Calculated properties

monoclinic FePO in P21/c, no. 14 by DFT-HSE06 → unit-cell volume (Z = 4) 131.1 Å³
Ba3CdSb2O9 in P-3m1 by DFT-r2SCAN → cell volume (Z = 1) 217.1 Å³, volume per atom 14.47 Å³
hexagonal RhSn in P63/mmc, no. 194 by SG4 → cell volume V (Z = 2) 74.89 Å³, volume per atom 18.72 Å³
Na2AcYTe3S in Pm by PET-OMat-S (machine-learned potential) → conventional cell volume (8 atoms) 266.5 Å³, volume per atom 33.31 Å³
tetragonal WHfS4 in I-4, no. 82 by DFT-PBE → volume of the unit cell 317.8 Å³, number of formula units Z 2
trigonal SrBePH in P3m1, no. 156 by HSEsol → volume of the conventional unit cell 59.13 Å³, number of formula units Z 1
rhombohedral Co3GaSnS2 in R-3m, no. 166 by DFT-PBE → cell volume (hexagonal axes, Z = 3) 313.9 Å³
monoclinic HfW2TiSi4 in Pm, no. 6 by SevenNet-0 (machine-learned potential) → volume of the unit cell 120.4 Å³, number of formula units Z 1
trigonal KRhTe2 in P-3m1, no. 164 by r2SCAN+D3(BJ) → unit cell volume (Z = 1) 110.4 Å³
monoclinic IrSi in P21/c, no. 14 by HSE12s → cell volume (8 atoms) 107.9 Å³, volume per atom 13.49 Å³
SiS2-type BeCl2 by HSE06+D3 → cell volume 259.8 Å³, number of formula units Z 4
cubic RhAgCd2 in Fm-3m, no. 225 by PET-OMat-S (machine-learned potential) → cell volume 287.5 Å³, number of formula units Z 4
B1 InP by optB86b-vdW → volume of the conventional unit cell (Z = 4) 167.4 Å³, volume per atom 20.93 Å³
hexagonal Y2Mn12GaGe11 in P6mm, no. 183 by DFT-r2SCAN → cell volume V (Z = 1) 381.7 Å³
cubic Be4TeS3 in P-43m, no. 215 by DFT-PBEsol → unit cell volume 128.2 Å³, number of atoms in the cell 8
rhombohedral KNbSe3 in R3m, no. 160 by DFT-PBE → unit cell volume (hexagonal axes, Z = 3) 422.3 Å³